DFT results

Ca<sub>2</sub>TiSnSi<sub>2</sub>O<sub>10</sub> (P-1), La<sub>Ca</sub> by r²SCAN with HSE06 band edges (remark: further charges may be stable) => PL band width W(300 K) for hole capture by the 0 state 0.71 eV
BiGaTeO<sub>6</sub> (P312), F<sub>O</sub> by r²SCAN with HSE06 band edges => PL band width W(300 K) for hole capture by the -1 state 0.66 eV
ZrGeO4 (I41/a), N on O's site by r²SCAN with HSE06 band edges => luminescence band width at room temperature for capture of an electron by the defect with charge 0 0.67 eV
GeSb4S7 (P21/m), As on Ge's site by r²SCAN+rVV10 with HSE06 band edges => PL band width W(300 K) for hole capture by the -1 state 0.30 eV